When AlGaP2 (No. 115) is calculated with LDA, the conventional cell volume (4 atoms) is 80.28 Å³.

We ran r2SCAN on NiRhF6 (R-3) and found that its conventional cell volume (hexagonal axes, 24 atoms) is 282.0 Å³ and its volume per atom is 11.75 Å³.

We ran PBEsol on melilite-type Sr2MgGe2O7 and found that its unit-cell volume is 354.0 Å³ and its number of atoms in the cell is 24.

We ran PBEsol on Pb2Zr2Se3Te3 (No. 38) and found that its volume of the conventional unit cell is 633.0 Å³ and its number of formula units Z is 2.

We ran PBE on CaMgZnN2 (No. 13) and found that its unit cell volume is 260.3 Å³ and its number of formula units Z is 4.

When Sc2ZnIn (No. 123) is calculated with HSE06, the unit cell volume is 82.02 Å³ and the number of formula units Z is 1.

We ran GFN1-xTB (tight binding) on NbSi3C2Ge2 (No. 38) (remark: doubtful: it relaxed to a cell whose proportions differ from the given one's by over 8%) and found that its conventional cell volume is 260.9 Å³, its number of formula units Z is 2 and its volume per atom is 16.30 Å³.

When Sc3ZnC (No. 63) is calculated with HSE06, the cell volume (Z = 4) is 366.1 Å³.

We ran HSEsol on Cu12In3Sn (No. 123) and found that its cell volume is 220.0 Å³ and its number of formula units Z is 1.

When CrNbS5 (No. 11) is calculated with r²SCAN+rVV10, the cell volume V is 262.4 Å³ and the number of atoms in the cell is 14.

We ran PBEsol on RhPt3 (No. 129) and found that its cell volume V (8 atoms) is 117.1 Å³.

We ran r²SCANh on Al15C8SbS8 (No. 5) and found that its unit-cell volume is 994.6 Å³ and its number of formula units Z is 2.

We ran PBE+D3 on rock-salt calcium monoselenide (No. 225) and found that its unit-cell volume is 208.8 Å³, its number of formula units Z is 4 and its volume per atom is 26.09 Å³.

When CaNiGe2 (No. 63) is calculated with r2SCAN, the unit-cell volume is 291.4 Å³ and the number of formula units Z is 4.

When SiGe (No. 45) is calculated with MACE-MPA-0 (machine-learned potential), the volume of the unit cell is 317.3 Å³ and the number of atoms in the cell is 16.

When ZrMoSi2 (No. 26) is calculated with r²SCAN+rVV10, the volume of the unit cell (Z = 2) is 125.6 Å³.

We ran MEAM (force field) on TiPt5 (No. 65) and found that its conventional cell volume is 182.7 Å³, its number of formula units Z is 2 and its volume per atom is 15.23 Å³.

When TiTa3Cu2 (No. 99) is calculated with r2SCAN, the volume of the conventional unit cell (Z = 1) is 94.44 Å³.

When Hg2SO4 (mercurous sulphate) (No. 13) is calculated with PET-MAD (a learned potential that was trained on r²SCAN), at its own relaxed structure and not DFT's, the conventional cell volume (14 atoms) is 237.6 Å³ and the volume per atom is 16.97 Å³.

We ran GFN1-xTB (tight binding) on NbW6 (No. 69) and found that its unit cell volume is 473.7 Å³ and its number of formula units Z is 4.

We ran vdW-DF-cx on K3GdF6 (No. 14) and found that its unit-cell volume (Z = 2) is 384.8 Å³ and its volume per atom is 19.24 Å³.

We ran HSE06 on Na3AgO2 (No. 72) and found that its cell volume V is 351.1 Å³, its number of atoms in the cell is 24 and its volume per atom is 14.63 Å³.

When TlKS (No. 62) is calculated with SCAN, the volume of the unit cell (12 atoms) is 360.0 Å³ and the volume per atom is 30.00 Å³.

We ran r2SCAN on MnCo3Al4 (I4/mmm) and found that its unit cell volume is 190.7 Å³ and its number of formula units Z is 2.

When Zr7AlN2 (No. 225) is calculated with BEEF-vdW, the cell volume is 742.3 Å³ and the number of atoms in the cell is 40.

We ran PBEsol on HfTe (I41md) and found that its volume of the conventional unit cell is 183.0 Å³ and its number of formula units Z is 4.

When TiRu3 (Pm-3m) is calculated with PET-OMAD-S (machine-learned potential), the volume of the conventional unit cell is 55.02 Å³ and the number of atoms in the cell is 4.

We ran r2SCAN on Sr2AgFe2N3 (No. 15) and found that its conventional cell volume (32 atoms) is 514.6 Å³ and its volume per atom is 16.08 Å³.

When ZrTe (zirconium monotelluride) (No. 186) is calculated with r2SCAN, the unit cell volume (Z = 2) is 115.1 Å³.

We ran r2SCAN on Na2SnF6 (sodium hexafluorostannate(IV)) (No. 162) and found that its conventional cell volume (9 atoms) is 121.0 Å³.

We ran HSE06 on Hf5Cd4Al (No. 123) and found that its unit cell volume (10 atoms) is 206.3 Å³ and its volume per atom is 20.63 Å³.

When NaHgSb (F-43m) is calculated with r²SCAN+rVV10, the cell volume (12 atoms) is 316.6 Å³ and the volume per atom is 26.38 Å³.